Calculated properties

1. NbNiZn2 (space group I4/mmm): r2SCAN Curie temperature 188 K, mean field temperature 270 K, Curie Weiss temperature 270 K, magnon bandwidth 363 meV
2. Ag2MgGeO4 (space group I-4), (101) surface: r2SCAN (remark: may be polar) surface energy 0.95 J/m²
3. Co$_{5}$FeMn$_{6}$ (space group Immm, orthorhombic), (100)-oriented surface: r2SCAN work function 4.50 eV
4. IrNbPtTi (space group Pmmm, orthorhombic): r2SCAN plasma frequency 6.57 eV, rms Fermi velocity 5.32 ×10⁵ m/s, resistivity times mean free path 6.63 ×10⁻¹⁶ Ω m², lowest plasma frequency 6.13 eV, highest plasma frequency 7.05 eV, resistivity times mean free path along best axis 6.26 ×10⁻¹⁶ Ω m²
5. MoRu$_{2}$V$_{3}$ (space group P4/mmm, tetragonal): r2SCAN states at the Fermi level 0.73 per eV per atom
6. C$_{7}$NbSc$_{12}$ (space group R$\bar{3}$, rhombohedral): r2SCAN field gradient Vzz (Nb) -1.89 ×10²¹ V/m², field gradient's asymmetry (Nb) 0.00, quadrupole coupling size (Nb) 14.6 MHz, highest NQR line (Nb) 2.44 MHz
7. Ga$_{3}$N$_{6}$Sc$_{2}$Y (space group Cm, monoclinic): PBEsol formation energy -1.00 eV per atom
8. BiP$_{2}$S$_{3}$Sc$_{6}$ (space group C2/m, monoclinic): r2SCAN plasma frequency 3.27 eV, rms Fermi velocity 4.57 ×10⁵ m/s, resistivity times mean free path 22.2 ×10⁻¹⁶ Ω m², lowest plasma frequency 2.32 eV, highest plasma frequency 3.92 eV, resistivity times mean free path along best axis 16.2 ×10⁻¹⁶ Ω m²
9. In$_{5}$P$_{3}$S$_{3}$ (space group Cm, monoclinic), temperature: 300: derived from AMSET without the carriers' screening of phonons (r2SCAN's bands fitted to HSE06's, with spin-orbit coupling), and from the phonons' Boltzmann equation (r2SCAN) peak figure of merit with electrons at 900 K for the lattice scaled from 300 K 0.162
10. AuCuPd$_{2}$Sn$_{4}$ (space group P312, trigonal): r2SCAN volume 20.4 Å³ per atom
11. Rh$_{3}$Sc$_{2}$Zr$_{2}$ (space group R$\bar{3}$m, rhombohedral): r2SCAN plasma frequency 3.97 eV, rms Fermi velocity 4.85 ×10⁵ m/s, resistivity times mean free path 16.4 ×10⁻¹⁶ Ω m², lowest plasma frequency 3.08 eV, highest plasma frequency 4.35 eV, resistivity times mean free path along best axis 13.8 ×10⁻¹⁶ Ω m²
12. CuPd$_{2}$Sc$_{3}$ (space group P$\bar{3}$m1, trigonal): r2SCAN shear modulus 38.7 GPa, Young's modulus 104 GPa, Poisson ratio 0.35, density 6.47 g/cm³, hydrostatic bulk modulus 112 GPa, universal anisotropy index 0.11
13. Cu2Cd0.5Fe0.5GeSe4 (space group I-42m), random alloy: r2SCAN formation energy -0.37 eV per atom
14. Ca$_{2}$Ge$_{4}$Pt$_{3}$Sc (space group P$\bar{4}$m2, tetragonal): r2SCAN wavelength (dip in reflectance) 720 nm, reflectance (dip in reflectance) 47 %
15. amorphous 63.4TiO$_{2}$–24.2Nb$_{2}$O$_{5}$–12.4SiO$_{2}$ (mol%): r2SCAN+rVV10 (remark: a learned potential made the glass; this method failed its lab check; its conductivities tend to be low) Allen-Feldman thermal conductivity at 300 K 0.939 W/(m K), thermal diffusivity at 300 K 0.411 mm²/s
16. Y4Al4O11 (space group P1): r2SCAN (remark: signs depend on the cell's orientation) electrons' part of the Pockels coefficient (r33) 0.53 pm/V, electrons' part of the Pockels coefficient (r23) -0.76 pm/V, electrons' part of the Pockels coefficient (r11) 0.33 pm/V, electrons' part of the Pockels coefficient (r61) -0.61 pm/V, electrons' part of the Pockels coefficient (r13) -0.04 pm/V, electrons' part of the Pockels coefficient (r51) -0.06 pm/V